When RbAgBr2 [#129] is calculated with MACE-MPA-0+D3(BJ) (machine-learned potential), the volume of the conventional unit cell (8 atoms) is 269.9 Å³. We ran HISS on Ca3Sr3As4P2 [P-62m] and found that its volume of the unit cell (Z = 1) is 332.5 Å³ and its volume per atom is 27.71 Å³. When PbO [Pm-3m] is calculated with DFT (PBEsol), the unit cell volume (2 atoms) is 31.39 Å³. When GaInAsBi [#160] is calculated with PET-MAD-S 1.6 (machine-learned potential), the conventional cell volume (hexagonal axes) is 362.0 Å³, the number of formula units Z is 3 and the volume per atom is 30.16 Å³. We ran r2SCAN meta-GGA on ZrSi5Ge6 [#156] and found that its volume of the unit cell (Z = 1) is 269.6 Å³. When KTl4Se2I [I4/mcm] is calculated with r2SCAN+rVV10, the conventional cell volume is 1014 Å³, the number of atoms in the cell is 32 and the volume per atom is 31.69 Å³. We ran SevenNet-0 (machine-learned potential) on ZnHfO3 [#161] and found that its unit cell volume (hexagonal axes, Z = 6) is 354.9 Å³ and its volume per atom is 11.83 Å³. When WMoTeS3 [P3m1] is calculated with rVV10, the volume of the conventional unit cell is 122.0 Å³, the number of formula units Z is 1 and the volume per atom is 20.33 Å³. We ran DFT (PBE) on Ca2ScNbO6 [P4/mmm] and found that its cell volume (Z = 1) is 131.6 Å³. We ran SOGGA on TaMoRuCoRh4 [#38] and found that its cell volume V is 216.0 Å³ and its number of formula units Z is 2. When ScRh2Te4 [#12] is calculated with r2SCAN meta-GGA, the volume of the conventional unit cell is 347.8 Å³, the number of formula units Z is 2 and the volume per atom is 24.84 Å³. We ran DFT (PBEsol) on rutile TiO2 and found that its cell volume V (6 atoms) is 62.17 Å³. We ran PBE+U on LaCrO3 [#62] and found that its unit cell volume (20 atoms) is 245.4 Å³ and its volume per atom is 12.27 Å³. We ran r2SCAN meta-GGA on ZnAg3 [#47] and found that its volume of the unit cell is 65.96 Å³ and its number of formula units Z is 1. We ran PET-OMat-S (machine-learned potential) on Co3Pt [#187] and found that its unit cell volume (4 atoms) is 49.44 Å³. We ran DFT (PBEsol) on CaSn2Se3 [#164] and found that its unit cell volume is 158.5 Å³ and its number of atoms in the cell is 6. When Cu3VTe2Se2 [#35] is calculated with r2SCAN meta-GGA, the cell volume (Z = 2) is 379.5 Å³. When CuZn5Ga [#15] is calculated with r2SCAN meta-GGA, the unit cell volume is 423.6 Å³ and the number of atoms in the cell is 28. When Hf2RhNi3Al2 [#156] is calculated with DFT (PBEsol), the unit cell volume (Z = 1) is 116.2 Å³. When Ba2Ca3Ag2 [#12] is calculated with DFT (PBEsol), the unit cell volume (Z = 2) is 506.7 Å³ and the volume per atom is 36.19 Å³. When BeAlB [#216] is calculated with r2SCAN+rVV10, the cell volume (12 atoms) is 121.0 Å³ and the volume per atom is 10.08 Å³. We ran r2SCAN meta-GGA on LaLuSc2O6 [#26] and found that its unit cell volume is 252.2 Å³, its number of atoms in the cell is 20 and its volume per atom is 12.61 Å³. When RaAg2CdSb2 [P21/m] is calculated with r2SCAN+rVV10, the volume of the conventional unit cell (12 atoms) is 335.3 Å³ and the volume per atom is 27.94 Å³. We ran r2SCAN meta-GGA on MgNbN2 [#141] and found that its volume of the unit cell is 163.8 Å³ and its number of atoms in the cell is 16. We ran DFT (PBEsol) on ordered Zr0.25Hf0.75O2 [#47] and found that its unit cell volume is 149.2 Å³ and its number of atoms in the cell is 12. We ran r2SCAN+rVV10 on Sr3PdAs2 [Pnma] and found that its unit-cell volume is 661.0 Å³ and its number of atoms in the cell is 24. We ran DFT-LDA on TaNb2 [#227] and found that its volume of the conventional unit cell (24 atoms) is 423.1 Å³ and its volume per atom is 17.63 Å³. We ran PET-MAD-S 1.6+D3(BJ) (machine-learned potential) on MgCd3At8 [I-42m] and found that its cell volume is 1022 Å³ and its number of formula units Z is 2. When Zr3N4 [#220] is calculated with DFT-LDA, the cell volume V is 426.8 Å³ and the number of atoms in the cell is 28. We ran rVV10 on LiScNiGe [F-43m] and found that its unit cell volume is 225.2 Å³, its number of formula units Z is 4 and its volume per atom is 14.08 Å³. We ran DFT-LDA on MgPt6Si [#123] and found that its conventional cell volume (8 atoms) is 115.5 Å³. When Ag8BiGa7O16 [#1] is calculated with r2SCANh, the unit cell volume is 447.4 Å³ and the number of formula units Z is 1.